Ga2Al3N3P2 (R3m), at 7.5 GPa by MS-B86bl -> D(E) averaged from about 0.2 eV below to about 0.2 eV above E_F 0.088 states/eV per atom
triclinic C₁₄H₁₁Cl₂NO (P1̄) by r2SCAN+rVV10 -> C 2p PDOS per atom integrated over occupied states 2.7, centre of gravity of the occupied C 2p states with respect to the top of the valence band -5.70 eV, H 1s PDOS per atom integrated over occupied states 0.7, centre of gravity of the occupied H 1s states with respect to the top of the valence band -6.68 eV, O 2p PDOS per atom integrated over occupied states 4.6, centre of gravity of the occupied O 2p states with respect to the top of the valence band -4.44 eV
rhombohedral ordered In₀.₇₅Al₀.₂₅P₀.₇₅Sb₀.₂₅ (R3m), sheared by +1.12% between the [0001] and [112̄0] axes by DFT (PBEsol) -> lowest ω_opt(Γ) (< 0 if imaginary) 31.33 cm^-1
tetragonal Ga₂CuIr₂CrZr₂ (P4̄m2) by DFT (r2SCAN) (remark: doubtful: it includes the strain energy of another functional's geometry) -> formation energy -0.58 eV/atom
tetragonal HoPO₄ (I4₁/amd) by DFT (r2SCAN) -> holmium phonon band centre 148 cm^-1, phosphorus phonon band centre 655 cm^-1, oxygen phonon band centre 521 cm^-1
tetragonal Os₂SrRb₂O₇ (I4/mmm) by DFT (r2SCAN) -> convex hull distance ΔE_hull 12 meV/atom, cohesive energy per atom 5.02 eV/atom, density 7.30 g/cm3, formation energy per atom including spin-orbit coupling -1.740 eV/atom
non-crystalline Zr₁₆.₆₇Si₁₆.₆₇O₆₆.₆₇ (at.%), carbon substitutional on oxygen, mean value for the sites sampled by hybrid DFT (HSE06) (remark: this method missed its lab check; a learned potential made the glass; only 1 of 6 sites gave a value) -> vertical CTL (0 → -1) vs. VBM 5.17 eV, vertical (Franck–Condon) 0 → -1 transition level below the CBM 0.51 eV
monoclinic Sc₃NpB₄O₁₂ (C2) by DFT (r2SCAN) -> magnetic moment 0.20 μB per atom
monoclinic MnSe₅ (P2/m) by r2SCAN+rVV10 -> Mn 3d PDOS per atom integrated over occupied states 5.4, centre of gravity of the occupied Mn 3d states with respect to the top of the valence band -3.33 eV, Se 4p PDOS per atom integrated over occupied states 4.2, centre of gravity of the occupied Se 4p states with respect to the top of the valence band -3.23 eV
orthorhombic GaCrVN (Pnma), (101) face by DFT (r2SCAN) -> specific surface energy 1.60 J/m²
orthorhombic PbCsBr₃ by DFT (PBE) -> calculated VBM–CBM gap 2.12 eV
monoclinic InNi₂S₃ (Pc) by DFT (r2SCAN) -> Ni 3d PDOS per atom integrated over occupied states 8.6, Ni 3d-band center vs. E_F (occupied states) -2.33 eV, In 5s PDOS per atom integrated over occupied states 1.0, In 5s-band center vs. E_F (occupied states) -7.30 eV, In 5p PDOS per atom integrated over occupied states 1.6, S 3p PDOS per atom integrated over occupied states 4.7
cubic Ti₂NaO₄ (Fd3̄m), neutral interstitial nitrogen atom, 28-atom host supercell by DFT (PBEsol) -> D(E) averaged from about 0.4 eV below to about 0.4 eV above E_F 0.320 states/eV per atom
rhombohedral SnAs₂Te₄ (R3̄m) by r2SCAN+rVV10 shifted to the HSE06 gap -> calculated E_onset − E_g 0.08 eV, photon energy at which the direct absorption coefficient reaches 10 μm⁻¹ 0.71 eV, direct optical absorption coefficient α at λ = 589 nm 120 per μm, η_max of an ideal 0.5 μm thick solar cell (direct transitions only) 10.8 %
cubic RhNbSb (F4̄3m) by DFT (r2SCAN) -> L* value 74, colour parameter a* -3, b* coordinate in CIELAB colour space -10, CIELAB chroma 10
hexagonal GaTa₄C₂S (P6̄m2) by DFT (r2SCAN) -> Fermi-level density of states 0.30 per eV per atom
hexagonal Ag₅KS₃ (P6̄2c), fluorine substitutional on sulfur, Wyckoff site 6h, x = 0.09, y = 0.87, z = 0.25, growth conditions giving the lowest defect formation energy by r2SCAN with HSE06 band edges -> defect formation energy of the +1 charge state for E_F at the valence band edge 0.76 eV, defect formation energy of the 0 charge state for E_F at the valence band edge 1.94 eV, defect formation energy of the -1 charge state for E_F at the valence band edge 3.36 eV
monoclinic CaBaSiS₄ (P2₁/m) by r2SCAN+rVV10 -> convex hull distance ΔE_hull 0.0 meV/atom, cohesive energy per atom 4.93 eV/atom, density 3.24 g/cm3
orthorhombic NiSi (Pmmn), (110) face by RPBE -> E_ads(H) from RPBE 0.32 eV, OH adsorption energy using the revised PBE functional of Hammer, Hansen and Nørskov -0.27 eV, E_ads(H) − E_ads(OH) (RPBE) 0.59 eV
AlSb/Ga₀.₉₃₇₅In₀.₀₆₂₅Sb interface, (001) orientation, at the in-plane lattice constant of GaSb by HSE06 + SOC -> conduction band offset E_c(Ga0.9375In0.0625Sb) − E_c(AlSb) -0.490 eV, valence band offset E_v(AlSb) − E_v(Ga0.9375In0.0625Sb) -0.467 eV, calculated band gap E_g of AlSb 1.456 eV, calculated band gap E_g of Ga0.9375In0.0625Sb 0.499 eV
orthorhombic SrSbO₂Cl (Cmcm) by DFT (PBEsol) -> mean high-frequency relative permittivity 4.241, static refractive index n(0) averaged over directions 2.059
Sc₂C(011̄1)/monoclinic HfO₂(111̄) junction by r2SCAN+rVV10 (remark: this method failed a lab check: work of separation) -> work of separation per unit area 2.28 J/m²
rhombohedral RhF₃ (R3̄c) by DFT (r2SCAN) -> single-axis rms displacement u_rms (Rh, 298 K) 0.064 Å, single-axis rms displacement u_rms (F, 298 K) 0.093 Å
orthorhombic In₂ZnPdRh₂Zr₃ (Amm2) by DFT (r2SCAN) -> electric field gradient V_zz at Rh 13.9 ×10²¹ V/m², (V_xx − V_yy)/V_zz at the Rh site 0.36, electric field gradient V_zz at Pd 5.10 ×10²¹ V/m², (V_xx − V_yy)/V_zz at the Pd site 0.44, absolute value of eQV_zz/h at the palladium nucleus 81.4 MHz, highest-frequency Pd NQR line 23.6 MHz
wurtzite CoO, evaluated at temperature T = 300 K by r2SCAN+U -> a-axis κ_ph within one 100 nm crystallite 25 W/m-K, b-axis lattice thermal conductivity of a single 100 nm grain 25 W/m-K, lattice thermal conductivity κ_L of an individual 100 nm crystallite along the c axis 29 W/m-K
Cu(111)/PdCoO₂(0001) junction by r2SCAN+rVV10 -> work of separation per unit area 4.29 J/m², shortest film–substrate distance 2.38 Å, work function of Cu minus that of PdCoO₂ 0.477 eV
non-crystalline (Ta₂O₅)₀.₅₅(Nb₂O₅)₀.₁₅₃(Bi₂O₃)₀.₀₉₉(GeO₂)₀.₁₉₈ by r2SCAN+rVV10 (remark: a learned potential made the glass) -> constant-volume specific heat (harmonic approximation, 500 K) 0.376 J g⁻¹ K⁻¹, constant-volume specific heat (harmonic approximation, 600 K) 0.390 J g⁻¹ K⁻¹
trigonal IrRb₂F₆ (P3̄m1) by r2SCAN + SOC -> MAE per unit volume -16.5 MJ/m³, MCA energy -15 meV per magnetic atom
hexagonal AlLaSi (P6̄m2) by DFT (PBEsol) -> density 4.824 g/cm3, average nearest-neighbour interatomic distance 2.716 Å, lattice parameter a 4.236 Å, cell length c 4.296 Å, average distance from the Si site to its 3 nearest neighbors 2.446 Å
cubic Fe (I4̄3m) by DFT (r2SCAN) -> largest local moment 3.12 μB, J_s 2.61 T, magnitude of the spin polarization at the Fermi level 19 %, energetic preference for ferromagnetism over the lowest-lying alternative ordering 53 meV per magnetic atom [expt.: Fe (bcc, Im-3m): saturation magnetisation = 2.2 T; Fe (fcc, Fm-3m): ordered moment = 0.7 μB (for Fe, metastable fcc phase)]
AgInGeSe4 (I-4) by r2SCAN+rVV10 -> max. phonon frequency 291 cm^-1, highest LO phonon frequency at Γ 291 cm^-1, mean vibrational frequency 140 cm^-1, Debye temperature θ_D from the average phonon frequency 269 K, maximum phonon gap width Δω_max 21 cm^-1, zero-point vibrational energy (ZPVE) 26.1 meV/atom
L-Mg₂NF by derived from AMSET without the carriers' screening of phonons (r2SCAN's bands fitted to HSE06's, with spin-orbit coupling), and from the phonons' Boltzmann equation (r2SCAN+rVV10) -> dimensionless figure of merit at 900 K, optimized over hole concentration, with the phonon thermal conductivity scaled from 300 K 0.089